Simulation summary

crystal; space group; case; theory; remark; result
ErBi₂O₄Cl; P4/mmm; nitrogen incorporated on the oxygen sublattice; r2SCAN with HSE06 band edges; -; "ZPL (h⁺ capture at q = -1) 1.41 eV; Franck–Condon shift for hole capture at charge -1 0.91 eV; average phonon energy for hole capture in charge state -1 26 meV; lower bound on the electron–phonon coupling strength (Huang–Rhys S) for hole capture at defect charge -1 34.7; classical hole capture barrier from the configuration coordinate diagram (initial charge -1) 0.07 eV"
WMoS4; Cmm2; F on S's site, site 4e at 0 0.12 0.33; r2SCAN+rVV10 with HSE06 band edges; -; "ZPL (e⁻ capture at q = +1) 0.82 eV; dFC (electron capture, initial charge state +1) 0.26 eV; mean energy of the phonons coupled to electron capture by a center of charge +1 18 meV; Huang–Rhys factor S (lower bound, electron capture, q = +1) 14.6; classical electron capture barrier ΔEb (initial charge +1) 0.30 eV; luminescence band maximum for radiative capture of an electron by the defect with charge +1 0.56 eV"
KNaTe; Pnma; sodium vacancy; r2SCAN+rVV10 with HSE06 band edges; further charges may be stable; "ZPL (e⁻ capture at q = 0) 2.16 eV; dFC (electron capture, initial charge state 0) 0.40 eV; mean energy of the phonons coupled to electron capture by a center of charge 0 17 meV; Huang–Rhys factor S (lower bound, electron capture, q = 0) 23.9; classical electron capture barrier ΔEb (initial charge 0) 1.91 eV; luminescence band maximum for radiative capture of an electron by the defect with charge 0 1.76 eV"
BaTe4O9; C2/c; interstitial Te; r2SCAN with HSE06 band edges; further charges may be stable; "ZPL (e⁻ capture at q = +1) 2.56 eV; dFC (electron capture, initial charge state +1) 0.66 eV; mean energy of the phonons coupled to electron capture by a center of charge +1 58 meV; Huang–Rhys factor S (lower bound, electron capture, q = +1) 11.4; classical electron capture barrier ΔEb (initial charge +1) 1.37 eV; luminescence band maximum for radiative capture of an electron by the defect with charge +1 1.90 eV"